First-principles data

Formula, Space group, System, Method, Result, expt.
moly disulfide, R3̄m, in the unit cell of NbS₂, GFN1-xTB (tight binding), N(E) within ~0.2 eV of EF 0.533 states/eV per atom; average Fermi velocity 3.531 10⁵ m/s; polycrystalline shear modulus in the Voigt-Reuss-Hill approximation 34.66 GPa; Young's modulus (Voigt–Reuss–Hill average) 91.10 GPa; elastic stiffness c11 114.5 GPa; elastic stiffness c12 35.55 GPa, unstrained MoS2 (phase not stated): Young's modulus = 270 GPa (single and few-layer)
Ti₂NbGe₆, -, "(001)-oriented slab, film thickness ca. 14 Å, {0001} surface in the underlying hexagonal setting, Mo substitution at the outermost Ti positions", PBEsol, N(E) within ~0.2 eV of EF 0.650 states/eV per atom, -